DFT results

Calculations on CaZrBi [P4/nmm] with r2SCAN meta-GGA yield a net moment of 0.00 μB per formula unit.